K5AuP2 (potassium gold phosphide) (P63/mmc), potassium self-interstitial (K_i), in the growth that favours it most / r²SCAN+rVV10 with HSE06 band edges / E_form (EF at midgap) 0.19 eV
KFe2P2O8 (P21/c) / r²SCAN+U shifted to the HSE06 gap / refractive index at 589 nm for light polarized along a 1.82 / nb(589 nm) 1.84 / refractive index along c* at a wavelength of 589 nm 1.84
ScGa7N8 (Cm), Sc 2p core level, reference: scandium, in space group 194 / DFT-r2SCAN / core-electron binding energy (CEBE) measured from the VB top 397.63 eV / core-electron binding energy shift (ΔCEBE) -0.67 eV / initial-state contribution to the core-level shift -2.81 eV / final-state part of the XPS binding energy shift 2.14 eV
BiInSe3 (Cmc21) / r²SCAN+rVV10 / In quadrupolar coupling magnitude 153 MHz / highest In NQR frequency 25.4 MHz
intermetallic Ca13Al14 (C2/m), neutral missing aluminum atom (v_Al), site 8j at 0.16 0.37 0.58, Al-rich / DFT-r2SCAN / ΔEf without atomic relaxation 1.21 eV
half-Heusler CoTiSb (F-43m) / r²SCANh / Ti spin moment 0.00 μ_B / Co spin moment 0.00 μ_B
Er2O2Se (P-3m1), (10-10) facet, top layer half a layer of Se, then ErO, from the bulk band edges / DFT-HSE06 (remark: 4f levels left out) / surface electron affinity χ 3.00 eV
Ta6C3N (R3) / DFT-r2SCAN / NN Ta–N separation 2.14 Å / NN Ta–C separation 2.15 Å
InGa3Sb3As (Cm) / PET-OMAD-S (machine-learned potential) (remark: without LO-TO splitting) / maximum zone-center phonon frequency (no LO-TO splitting) 221 1/cm
Cs2CoC2O6 (C2/m) / r²SCAN+U+rVV10 / energy above hull (E_hull) 70 meV/atom / density ρ 4.53 g/cm^3
Ca2TeF2 (I4/mmm), at 600 K / DFT-r2SCAN / κ_lat (a axis) 2.1 W/mK / κL along b 2.1 W/mK / phonon thermal conductivity parallel to c 1.5 W/mK
RbGdW2O8 (C2/c) / DFT-r2SCAN / square root of the a-axis mean-square displacement of Rb at 298 K 0.106 Å / RMS atomic displacement (Rb, b axis, 298 K) 0.104 Å / u_rms,∥c(Rb, 298 K) 0.105 Å / square root of the a-axis mean-square displacement of Gd at 298 K 0.079 Å / RMS atomic displacement (Gd, b axis, 298 K) 0.064 Å / u_rms,∥c(Gd, 298 K) 0.069 Å
BaAsSe3 (P21/c), As vacancy, in the growth that favours it most / r²SCAN+rVV10 with HSE06 band edges (remark: further charges may be stable) / E_form (EF at midgap) 1.08 eV
Rb5PTe (P4/mmm) / r²SCAN+rVV10 / density-of-states mass of conduction electrons 0.22 m₀ / CB effective density of states at 300 K 2.6e+18 per cm³ / E_CB2 − E_CB1 0.77 eV / hole mass 1.0 m₀ / hole density-of-states effective mass 1.0 m₀ / effective density of states in the valence band at 300 K 2.5e+19 per cm³
CsTiS2O8 (P-1) / r²SCAN+U / local magnetic moment on Ti 0.73 μ_B
CoCr2Se4 (cobalt chromium selenide) (C2/m) / DFT-r2SCAN / elastic modulus c44 58.6 GPa / elastic modulus c55 47.1 GPa / elastic modulus c66 25.8 GPa / elastic modulus c15 -8.7 GPa / elastic modulus c25 12.4 GPa / elastic modulus c35 3.7 GPa
lakargiite (ZrCaO3), oxygen self-interstitial (O_i), in the growth that favours it most / r²SCAN with HSE06 band edges / E_f(q = +1, EF = E_VBM) 1.30 eV / E_f(q = 0, EF = E_VBM) 2.17 eV / E_f(q = -1, EF = E_VBM) 5.08 eV
intermetallic HoTl3 (Pm-3m) / DFT-r2SCAN / formation energy per atom -0.28 eV per atom
XeF4 (P21/c) / r²SCAN+rVV10 / shear modulus μ 8.5 GPa / E-modulus 22.0 GPa / Poisson's ratio ν 0.30 / density ρ 4.40 g/cm^3 / bulk modulus of elasticity 17.8 GPa / universal elastic anisotropy (AU) 3.2; vs expt.: density = 4100 kg/m³ (solid, 298 K)
Cd2AlTaO6 (cadmium aluminum tantalum oxide) (P21/c) / DFT-r2SCAN / principal component of the electric field gradient at the tantalum site 4.22 ×10²¹ V/m² / quadrupole asymmetry parameter for tantalum 0.18 / Ta quadrupolar coupling magnitude 324 MHz / highest Ta NQR frequency 69.1 MHz
Al3Ga2B3As8 (P-6m2) / r²SCAN+D3(BJ) (remark: doubtful: two programs disagree under rev-vdW-DF2) / unit-cell parameter c 29.70 Å
La2ZnAgGe2 (P-6m2) / DFT-r2SCAN / average DOS within approximately ±0.2 eV of the Fermi level 0.783 states/eV per atom / unscreened plasma energy averaged over polarisation directions 2.778 eV / ωp (basal plane) 3.167 eV / Drude plasma frequency for light polarized along c 1.759 eV / orientation-averaged ρλ product 19.09 10⁻¹⁶ Ω m² / product of resistivity and electron mean free path in the ab plane 15.46 10⁻¹⁶ Ω m²
intermetallic CrPt9Ag2 (P4/mmm), spins alternating (100) planes / DFT-PBEsol / density ρ 18.70 g/cm^3 / average nearest-neighbour interatomic distance 2.731 Å
Cs4OF2 (Pbam) / r²SCAN+rVV10 / c-axis hole mass mh,c 3.3 m₀ / hole effective mass along the a axis 7.1 m₀ / hole effective mass along [010] 22 m₀